DFT results

When monoclinic BiSn<sub>4</sub>In in C2/m is calculated with r²SCAN, the absorption cross section per unit volume of a small sphere in water from 400 to 700 nm is 6.4 μm²/μm³ and the absorption cross section per unit volume of a small sphere in water from 700 to 1350 nm is 1.5 μm²/μm³.
We ran HSE06 on rhombohedral Al<sub>4</sub>C<sub>3</sub> and found that its frequency of the lowest Γ-point optical mode (negative values denote imaginary frequencies) is 177.8 1/cm.
We ran r2SCAN+rVV10 with HSE06 band edges on HfSiO<sub>4</sub> (101) on top of tetragonal HfO<sub>2</sub> (100) and found that its barrier height for holes going from HfSiO<sub>4</sub> to HfO<sub>2</sub> is -0.0326 eV and its barrier height for electrons going from HfO<sub>2</sub> to HfSiO<sub>4</sub> is 0.953 eV.
We ran r²SCAN on a neutral O-site vacancy in monoclinic Ga<sub>2</sub>SrO<sub>4</sub> in P2<sub>1</sub>/c (Wyckoff 4e, x = 0.45, y = 0.14, z = 0.47, oxygen-rich growth conditions) and found that its defect formation energy without geometry optimisation is 4.81 eV and its net moment change is 0.0 μB.
When orthorhombic BaSr<sub>3</sub>S<sub>4</sub> in Cmmm is calculated with LDA, the hole effective mass (harmonic mean over directions) is 0.473 m_0.
When rhombohedral Fe<sub>4</sub>Mn<sub>2</sub>GeSi in R-3m is calculated with r²SCAN, the ħω_p is 2.59 eV, the √⟨v_F²⟩ is 2.38 ×10⁵ m/s, the bulk resistivity × electron mean free path is 19.2 ×10⁻¹⁶ Ω m², the smallest principal plasma frequency is 2.16 eV, the largest principal plasma frequency is 2.78 eV and the ρλ product along the best axis is 17.1 ×10⁻¹⁶ Ω m².
We ran PBEsol on SrHg3Ga in I4mm (-0.75% uniaxial strain along [100]) and found that its frequency of the lowest Γ-point optical mode (negative values denote imaginary frequencies) is 25.64 1/cm.
When Nb3SeI3Br4 in P3m1 (at 300 K) is calculated with r2SCAN+rVV10, the phononic part of the thermal conductivity is 2.9 W m⁻¹ K⁻¹, the lattice thermal conductivity without isotope scattering is 2.9 W m⁻¹ K⁻¹, the κ<sub>lat</sub> (grain size 100 nm) is 1.9 W m⁻¹ K⁻¹, the lattice heat diffusivity is 2.1 mm²/s, the heat capacity at constant volume (C<sub>v</sub>) is 1.39 MJ/(m³ K) and the heat-capacity-weighted anharmonic phonon linewidth as a percentage of frequency is 0.98.
We ran r²SCAN on orthorhombic Al<sub>9</sub>Cu<sub>2</sub>Ba<sub>3</sub> in Immm and found that its elastic stiffness constant C<sub>44</sub> is 33.3 GPa, its elastic stiffness constant C<sub>55</sub> is 42.5 GPa and its elastic stiffness constant C<sub>66</sub> is 39.4 GPa.
We ran r²SCAN on BaTiIrO6 in P312 and found that its spacing between the uppermost valence band and the next one of like spin is 0.05 eV.
When half-Heusler BiPtHo is calculated with HSE06, the intrinsic thermopower at 300 K with a scattering rate proportional to the density of states is -60 μV K⁻¹, the intrinsic thermopower at 600 K with a scattering rate proportional to the density of states is -40 μV K⁻¹ and the intrinsic thermopower at 900 K with a scattering rate proportional to the density of states is -26 μV K⁻¹.
We ran HSE06 with spin–orbit coupling on the interface of In<sub>0.125</sub>Ga<sub>0.875</sub>As with In<sub>0.3125</sub>Al<sub>0.125</sub>Ga<sub>0.5625</sub>As<sub>0.875</sub>P<sub>0.125</sub>, pseudomorphic on GaAs(001) and found that its barrier height for electrons going from In<sub>0.125</sub>Ga<sub>0.875</sub>As to In<sub>0.3125</sub>Al<sub>0.125</sub>Ga<sub>0.5625</sub>As<sub>0.875</sub>P<sub>0.125</sub> is 0.0788 eV, its barrier height for holes going from In<sub>0.125</sub>Ga<sub>0.875</sub>As to In<sub>0.3125</sub>Al<sub>0.125</sub>Ga<sub>0.5625</sub>As<sub>0.875</sub>P<sub>0.125</sub> is 0.0591 eV, its computed band gap of In<sub>0.125</sub>Ga<sub>0.875</sub>As is 1.09 eV and its computed band gap of In<sub>0.3125</sub>Al<sub>0.125</sub>Ga<sub>0.5625</sub>As<sub>0.875</sub>P<sub>0.125</sub> is 1.23 eV.
When triclinic RbHgHF<sub>6</sub> in P-1 is calculated with r²SCAN, the principal component of the electric field gradient at the rubidium site is -4.07 ×10²¹ V/m², the asymmetry parameter of the electric field gradient at Rb is 0.38, the modulus of the rubidium nuclear quadrupole coupling e²Qq/h is 13.1 MHz, the highest pure quadrupole resonance frequency of rubidium is 6.72 MHz and the asymmetry parameter of the electric field gradient at H is 0.03.
We ran HSE06 with spin–orbit coupling on tetragonal BiMgK in P4/nmm and found that its a-axis electrical conductivity per relaxation time σ/τ of the undoped material at 600 K is 0.051 ×10¹⁸ per Ω m s, its a-axis electrical conductivity per relaxation time σ/τ of the undoped material at 900 K is 0.34 ×10¹⁸ per Ω m s and its c-axis electrical conductivity per relaxation time σ/τ of the undoped material at 900 K is 0.21 ×10¹⁸ per Ω m s.
We ran LDA on trigonal WTa<sub>3</sub>Ti<sub>2</sub>C<sub>3</sub> in P3m1 and found that its E<sub>form</sub> is -0.57 eV atom⁻¹.
We ran r²SCAN on orthorhombic Rh<sub>6</sub>Ca<sub>2</sub>SrP<sub>6</sub> in Immm and found that its optical reflectivity R at 450 nm is 45 %, its optical reflectivity R at 550 nm is 44 %, its optical reflectivity R at 633 nm is 49 % and its optical reflectivity R at 650 nm is 49 %.